First-principles data

NaTeO<sub>2</sub>Cl (P2<sub>1</sub>/m)
functional: HSE06
net moment: 0.00 μB/formula unit

SrCaSn<sub>6</sub> (Fm-3m)
functional: r2SCAN
net moment: 0.00 μB/formula unit